{"formula": "NaRuO3", "sg": "Pnma, no. 62", "xc": "hybrid DFT (HSE06)", "formation energy [eV per atom]": -1.19}